At the DFT (PBEsol) level, Cu2HgPbSe4 (Amm2, orthorhombic) shows a volume of the unit cell (Z = 2) of 401.3 Å³.

At the DFT (PBEsol) level, K5AuCl4 (C2/m) shows a volume of the unit cell of 630.8 Å³ and a number of formula units Z of 2.

At the DFT (PBEsol) level, alpha-AlF3 shows a volume of the unit cell (hexagonal axes) of 268.8 Å³ and a number of formula units Z of 6.

According to PET-OMat-S (machine-learned potential), NaGe2 (P-3m1) has a volume of the unit cell (3 atoms) of 73.93 Å³.